Computed values

## Co2Ir6Ni (space group Fmmm), on the lattice of Co2Pt6Ni
PBEsol+DMFT results
γel: 65.673 mJ/(mol K²)

## VTi4N4 (space group I4/m, #87)
PBEsol+DMFT results
γel: 18.612 mJ/(mol K²)

## MoHfS3Te (space group P3m1, #156), at 2 GPa
PBEsol+DMFT results
γel: 7.698 mJ/(mol K²)

## CrTaTi (space group Imma, #74)
PBEsol+DMFT results
γel: 7.800 mJ/(mol K²)

## WRu2Si (space group P4/mmm)
PBEsol+DMFT results
γel: 5.332 mJ/(mol K²)

## VCdCu2S2Se2 (space group Fmm2, #42)
PBEsol+DMFT results
γel: 40.120 mJ/(mol K²)

## CuAgCo (space group P2/m, #10)
PBEsol+DMFT results
γel: 55.35 mJ/(mol K²)

## C15 Co2Ti
PBEsol+DMFT results
γel: 15.177 mJ/(mol K²)

## B2 FeSi
PBEsol+DMFT results
γel: 1.942 mJ/(mol K²)
lab value: FeSi (cubic, P213): Sommerfeld coefficient = 5.1 mJ/(mol K²) (linear term below 0.1 K, from defect-induced carriers)

## V5Al (space group P4/mmm)
PBEsol+DMFT results
γel: 17.832 mJ/(mol K²)

## BiFeLa3 (space group R3m, #160)
PBEsol+DMFT results
γel: 11.050 mJ/(mol K²)

## alpha-Ti (space group P63/mmc, #194), -2% axial strain in the [0001] direction
PBEsol+DMFT results
γel: 2.566 mJ/(mol K²)
lab value: unstrained Ti (hcp, P63/mmc): Sommerfeld coefficient = 3.36 mJ/(mol K²) (low-temperature specific heat)

## WVS2Se2 (space group P3m1)
PBEsol+DMFT results
γel: 13.692 mJ/(mol K²)

## Al3Cr4 (space group I4/mmm, #139), biaxial ε∥ = -1.6%, (001) plane
PBEsol+DMFT results
γel: 31.003 mJ/(mol K²)

## Co2Ge (space group Pnma, #62), +1.6% strain along the [010] axis, no transverse cell relaxation
PBEsol+DMFT results
γel: 20.055 mJ/(mol K²)

## MgHfPtPd (space group F-43m)
PBEsol+DMFT results
γel: 5.128 mJ/(mol K²)

## SnMo2S5Te (space group P3m1)
PBEsol+DMFT results
γel: 2.862 mJ/(mol K²)

## RuTi5 (space group P63/mmc, #194), (10-10) face, 9.4 Å slab
PBEsol+DMFT results
γel: 21.990 mJ/(mol K²)

## TiTaO4 (space group P2/c), (001) surface, 5.0 Å film
PBEsol+DMFT results
γel: 24.330 mJ/(mol K²)

## AuCoBaP (space group P4/nmm, #129), (1 0 0) face, 3.8 Å slab
PBEsol+DMFT results
γel: 3.564 mJ/(mol K²)

## Al2NiB2 (space group P4/mbm, #127)
PBEsol+DMFT results
γel: 3.560 mJ/(mol K²)

## V2Hf2C3 (space group R3m)
PBEsol+DMFT results
γel: 12.537 mJ/(mol K²)

## CuCo4W (space group F-43m, #216)
PBEsol+DMFT results
γel: 18.342 mJ/(mol K²)

## Ni2LaBaP2 (space group P-3m1, #164), in the unit cell of BaLaNi2As2
PBEsol+DMFT results
γel: 7.632 mJ/(mol K²)

## Ni9AuPb2 (space group P4/mmm)
PBEsol+DMFT results
γel: 77.56 mJ/(mol K²)

## Co5Ir4 (space group I4/mmm, #139)
PBEsol+DMFT results
γel: 59.211 mJ/(mol K²)

## Ni3VSe4 (space group P-42m, #111), biaxial ε∥ = -1%, (001) plane
PBEsol+DMFT results
γel: 40.904 mJ/(mol K²)

## Sc3RhGaAl2SnGe (space group Ima2)
PBEsol+DMFT results
γel: 7.263 mJ/(mol K²)

## CsVSSe2 (space group P-1)
PBEsol+DMFT results
γel: 25.270 mJ/(mol K²)

## CoZrGe (space group P4/nmm, #129)
PBEsol+DMFT results
γel: 8.928 mJ/(mol K²)

## RhNiCo8Ir2 (space group C2, #5)
PBEsol+DMFT results
γel: 118.01 mJ/(mol K²)

## FeCrTa2 (space group Fm-3m, #225)
PBEsol+DMFT results
γel: 5.532 mJ/(mol K²)